## YAu4Al2 intermetallic [Pnma]
r2SCAN meta-GGA results
volume of the unit cell: 525.6 Å³
number of atoms in the cell: 28
volume per atom: 18.77 Å³

## Gd2Pt2BiSb [P-4m2]
r2SCAN meta-GGA results
volume of the conventional unit cell: 149.5 Å³
number of atoms in the cell: 6

## BiSb3Se2Te4 [Pm]
PET-OMAD-S+D3(BJ) (machine-learned potential) results
unit cell volume: 284.6 Å³
number of atoms in the cell: 10

## MgIrGa intermetallic [I2_12_12_1]
r2SCAN meta-GGA results
cell volume V (12 atoms): 191.3 Å³

## RuIrGa2 [P4/mmm]
r2SCAN meta-GGA results
cell volume V: 54.55 Å³
number of formula units Z: 1

## α-gold monoselenide
r²SCAN+rVV10 results
unit cell volume: 375.8 Å³
number of atoms in the cell: 16

## nickel(II) metavanadate (NiV2O6) [C2/m]
MACE-MPA-0 (machine-learned potential) results
volume of the conventional unit cell: 243.2 Å³
number of formula units Z: 2

## wurtzite MgS [P63mc]
DFT-LDA results
conventional cell volume: 89.72 Å³
number of formula units Z: 2